{"formula": "CsPbPS4", "sg": "Pnma", "xc": "r2SCAN+rVV10", "hole effective mass along the b axis [m0]": 1.9, "mh* (∥ c) [m0]": 3.5, "hole effective mass along [100] [m0]": 28}
{"formula": "BaAg2SnTeSe3", "sg": "P1", "xc": "r2SCAN+rVV10", "hole effective mass mh* at 23° from the (001) normal [m0]": 0.25, "hole effective mass at 12° from [1−1−1] [m0]": 0.37, "hole effective mass at 12° from [110] [m0]": 0.69}
{"formula": "K2Na2HgSb2", "sg": "R-3m", "xc": "r2SCAN+rVV10", "effective mass of holes in the a–b plane [m0]": 2.2, "mh* (∥ c) [m0]": 6.1}
{"formula": "ordered Sr0.5Ca0.5Te2", "sg": "P4/nbm", "xc": "r2SCAN+rVV10", "effective mass of holes in the a–b plane [m0]": 0.25, "mh* (∥ c) [m0]": 1.5}
{"formula": "Sr2Bi4Ti5O18", "sg": "P1", "xc": "r2SCAN meta-GGA", "hole effective mass at 16° from [1−10] [m0]": 2.8, "hole effective mass at 15° from [110] [m0]": 3.4}
{"formula": "MgPdF4", "sg": "Cmmm", "xc": "r2SCAN meta-GGA", "mh* (∥ c) [m0]": 3.2, "hole effective mass along [100] [m0]": 13, "hole effective mass along the b axis [m0]": 18}
{"formula": "Tl2Ag3(PO4)3", "sg": "C2/c", "xc": "r2SCAN meta-GGA", "hole eff. mass (18° from bc-plane normal) [m0]": 4.2, "hole effective mass along the b axis [m0]": 31, "hole mass 18° off the c-axis [m0]": 43}
{"formula": "K3AsS4", "sg": "Pnma", "xc": "r2SCAN+rVV10", "hole effective mass along the b axis [m0]": 1.7, "mh* (∥ c) [m0]": 3.2, "hole effective mass along [100] [m0]": 3.7}
{"formula": "NaPaS3", "sg": "R-3", "xc": "r2SCAN+rVV10", "effective mass of holes in the a–b plane [m0]": 3.6, "mh* (∥ c) [m0]": 7.8}
{"formula": "RbLaSi(CN2)4", "sg": "I-4", "xc": "r2SCAN meta-GGA", "effective mass of holes in the a–b plane [m0]": 4.2, "mh* (∥ c) [m0]": 10}
{"formula": "KCuSe", "sg": "Cmcm", "xc": "r2SCAN+rVV10", "mh* (∥ c) [m0]": 0.21, "hole effective mass along the b axis [m0]": 6.0, "hole effective mass along [100] [m0]": 14}
{"formula": "SrTcCl6", "sg": "R-3", "xc": "r2SCAN+rVV10", "effective mass of holes in the a–b plane [m0]": 5.2, "mh* (∥ c) [m0]": 4.9}
{"formula": "TmCrO4", "sg": "I4122", "xc": "r2SCAN+U", "effective mass of holes in the a–b plane [m0]": 8.5, "mh* (∥ c) [m0]": 2.5}
{"formula": "Pa2Br5", "sg": "P21/m", "xc": "r2SCAN+rVV10", "hole effective mass along the b axis [m0]": 3.2, "hole eff. mass (3° from bc-plane normal) [m0]": 14}
{"formula": "CsCdInCl6", "sg": "P312", "xc": "r2SCAN+rVV10", "effective mass of holes in the a–b plane [m0]": 7.0, "mh* (∥ c) [m0]": 31}
{"formula": "Li2CaSnF8", "sg": "I-4", "xc": "r2SCAN meta-GGA", "effective mass of holes in the a–b plane [m0]": 21, "mh* (∥ c) [m0]": 3.9}